{"formula": "HfGeTe", "sg": "P4/nmm, No. 129", "xc": "r2SCAN", "formation energy [eV per atom]": -0.76}
{"formula": "Li₂ZnGeO₄", "sg": "C2/m, No. 12", "xc": "PBE+D3", "remark": "doubtful: it includes the strain energy of another functional's geometry", "formation energy [eV per atom]": -1.85}
{"formula": "CaHfMnH₆", "sg": "F-43m, No. 216", "xc": "r2SCAN", "formation energy [eV per atom]": -0.35}
{"formula": "Ca₂CoFeO₅", "sg": "Ima2, No. 46", "xc": "r2SCAN+U", "formation energy [eV per atom]": -2.29}
{"formula": "D022 NbAl3", "sg": "I4/mmm", "xc": "PET-OMat-S (machine-learned potential)", "formation energy [eV per atom]": -0.42}
{"formula": "Sr₂Rh₃Ge", "sg": "R-3m, No. 166", "xc": "r2SCAN", "formation energy [eV per atom]": -0.53}
{"formula": "Li₃Sn₄", "sg": "Im-3m, No. 229", "xc": "r2SCAN", "formation energy [eV per atom]": -0.21}
{"formula": "Zn2Ni7O10", "sg": "C2/m", "xc": "r2SCAN+U", "formation energy [eV per atom]": -1.22}
{"formula": "PdWS₂", "sg": "P6₃mc, No. 186", "xc": "r2SCAN+rVV10", "formation energy [eV per atom]": -0.50}
{"formula": "CsSnH2F3", "sg": "C2/m", "xc": "r2SCAN+rVV10", "formation energy [eV per atom]": -1.85}
{"formula": "CuAlSi₂As₄", "sg": "I-4, No. 82", "xc": "HSEsol", "formation energy [eV per atom]": -0.26}
{"formula": "Mg₅Tl", "sg": "Cm, No. 8", "xc": "r2SCAN", "formation energy [eV per atom]": 0.01}
{"formula": "NaPbLuO₄", "sg": "Pmc2₁, No. 26", "xc": "r2SCAN", "formation energy [eV per atom]": -2.20}
{"formula": "SrIn₂Te₂Br₂", "sg": "P3m1, No. 156", "xc": "r2SCAN+rVV10", "formation energy [eV per atom]": -1.25}
{"formula": "Bi₃O₃(OH)F₂", "sg": "P1, No. 1", "case": "without spin polarization", "xc": "r2SCAN", "formation energy [eV per atom]": -1.58}
{"formula": "thortveitite-type Mn₂P₂O₇", "xc": "r2SCAN+U", "formation energy [eV per atom]": -2.46}
{"formula": "stibioclaudetite (SbAsO₃)", "xc": "HSE06+D3", "formation energy [eV per atom]": -1.26}
{"formula": "K₃H", "sg": "P-3m1, No. 164", "xc": "r2SCAN+rVV10", "formation energy [eV per atom]": -0.08}
{"formula": "CrOsO₄", "sg": "Pnc2, No. 30", "xc": "r2SCAN", "formation energy [eV per atom]": -1.66}
{"formula": "SiH₃Br", "sg": "P2₁/c, No. 14", "xc": "r2SCAN+D4", "formation energy [eV per atom]": -0.24}
{"formula": "BaSb₂Se₄", "sg": "P2₁/c, No. 14", "xc": "r2SCAN+rVV10", "formation energy [eV per atom]": -0.94}
{"formula": "Fe₃Pb", "sg": "Pm-3m, No. 221", "xc": "r2SCAN", "formation energy [eV per atom]": 0.36}
{"formula": "KRhSb", "sg": "P4/nmm, No. 129", "xc": "r2SCAN", "formation energy [eV per atom]": -0.49}
{"formula": "Mg₂Zn", "sg": "Fm-3m, No. 225", "xc": "r2SCAN", "formation energy [eV per atom]": 0.06}